DFT results

Q: What does r²SCAN give for a chemically disordered alloy of CaFe$_{2}$Cu$_{2}$Al$_{8}$ (I4/mmm)?
A: The mean sizes of spin moments in atomic spheres (Fe) is 2.04 μB.

Task: estimate the r²SCAN result for a random alloy of Ni3Ge0.25Ga0.75 (Pm-3m).
Answer: mean sizes of spin moments in atomic spheres (Ni) 0.33 μB

Task: estimate the r²SCAN result for a chemically disordered alloy of Mn$_{5}$Si$_{1.5}$Ge$_{1.5}$ (P6$_{3}$/mcm).
Answer: mean sizes of spin moments in atomic spheres (Mn) 3.00 μB, mean sizes of spin moments in atomic spheres (Ge) 0.16 μB and mean sizes of spin moments in atomic spheres (Si) 0.18 μB

Q: What does r²SCAN give for a chemically disordered alloy of V$_{0.5}$La$_{0.5}$Pd$_{3}$ (Pm$\bar{3}$m)?
A: The mean sizes of spin moments in atomic spheres (V) is 1.94 μB.

Q: What does r2SCAN+U give for a random alloy of YTi0.75V0.25O3 (Pnma)?
A: The mean sizes of spin moments in atomic spheres (Ti) is 0.50 μB and the mean sizes of spin moments in atomic spheres (V) is 2.05 μB.

Task: estimate the r²SCAN result for a chemically disordered alloy of Cu$_{2}$Cd$_{0.5}$Co$_{0.5}$SnS$_{4}$ (I$\bar{4}$2m).
Answer: mean sizes of spin moments in atomic spheres (Co) 2.26 μB

Q: What does r²SCAN give for a random alloy of Si0.967W0.033C (F-43m)?
A: The mean sizes of spin moments in atomic spheres (W) is 0.76 μB.

Q: What does r2SCAN+U give for a chemically disordered alloy of BaMo$_{0.5}$Zr$_{0.5}$(PO$_{4}$)$_{2}$ (P$\bar{1}$)?
A: The mean sizes of spin moments in atomic spheres (Mo) is 1.11 μB.